Crystal  Space group  Theory  Result
tetragonal In2Ba3O6  #139  DFT-PBEsol  volume of the unit cell (Z = 2) 376.6 Å³
In2S  P-3m1  DFT-r2SCAN  volume of the unit cell (Z = 1) 76.37 Å³
Ti3Co7  C2/m  DFT-PBEsol  volume of the unit cell 225.3 Å³; number of atoms in the cell 20; volume per atom 11.27 Å³
trigonal AlGa3N2P2  #156  DFT-PBE  volume of the unit cell (8 atoms) 126.2 Å³
monoclinic Ge3Sn3Si2  #8  GFN1-xTB (tight binding)  volume of the unit cell 425.6 Å³; number of formula units Z 2; volume per atom 26.60 Å³
orthorhombic NiHoGe3  #65  DFT-r2SCAN  volume of the unit cell 352.6 Å³; number of formula units Z 4
Ga3AlN4  P3m1  DFT-PBE  volume of the unit cell 91.85 Å³; number of formula units Z 1
Ta3Co5  Cmmm  PET-OMat-S (machine-learned potential)  volume of the unit cell (Z = 2) 211.9 Å³
monoclinic SnRu2Er2  #15  DFT-r2SCAN  volume of the unit cell 418.6 Å³; number of formula units Z 4; volume per atom 20.93 Å³
rhombohedral Ga5P2As2Sb  #160  HISS  volume of the unit cell (hexagonal axes, 30 atoms) 675.8 Å³
Ga4AlAs5  R3m  r2SCAN+rVV10  volume of the unit cell (hexagonal axes) 676.2 Å³; number of formula units Z 3
orthorhombic Gd2Li2SiGe  #59  PBE+U  volume of the unit cell (24 atoms) 492.5 Å³; volume per atom 20.52 Å³